Simulation summary

DFT (PBEsol) run on sphalerite-type CdSe finished: unit cell volume (8 atoms) = 225.8 Å³
DFT-LDA run on scandium aluminum nitride (Sc3AlN4) [Pm-3m, No. 221] finished: unit cell volume = 82.51 Å³, number of formula units Z = 1